{"compound": "CdCo3Ca2", "space_group": "R-3m", "system": "120° spin structure", "method": "r2SCAN", "remark": "doubtful", "energy relative to the state initialized with parallel spins [meV per Co atom]": 270.8}